compound, space group, functional, result
Zn3CdS4, P-43m, PBE, unit cell volume (8 atoms) 171.9 Å³
anhydrite (CaSO4), Cmcm, PBEsol, unit cell volume (Z = 4) 302.8 Å³; volume per atom 12.62 Å³
TmMgInBr6, P-31c, r2SCAN+rVV10, unit cell volume 592.7 Å³; number of formula units Z 2
PbHgTe2, P-4m2, PBE0, unit cell volume (Z = 1) 165.9 Å³; volume per atom 41.47 Å³
hcp Ir, -, GFN1-xTB (tight binding), unit cell volume (2 atoms) 30.81 Å³
BiSc2O2, I4/mmm, r²SCAN, unit cell volume (Z = 2) 171.2 Å³; volume per atom 17.12 Å³
TiGaAuS4, P-1, r2SCAN+rVV10, unit cell volume 323.7 Å³; number of atoms in the cell 14
TlAuCs2I6, P4/mmm, PBEsol, unit cell volume (Z = 1) 408.4 Å³
ordered Sn0.5Si0.5O2, I41/a, CHGNet 0.3.0 (machine-learned potential), unit cell volume (24 atoms) 243.2 Å³
D022 TaAl3, I4/mmm, SCAN, unit cell volume 124.1 Å³; number of atoms in the cell 8
Fe4RuHf, F-43m, r²SCAN, unit cell volume (24 atoms) 326.6 Å³; volume per atom 13.61 Å³
Cs3KCd2Sn2, Pm, r²SCAN, unit cell volume 357.6 Å³; number of formula units Z 1